DFT results

| Compound | Space group | Method | ε_2 at 3 eV excluding the intraband (Drude) term | ε_2 at 5 eV excluding the intraband (Drude) term |
|---|---|---|---|---|
| VOSe | No. 156 | r2SCAN+rVV10 | 7.4 | 9.0 |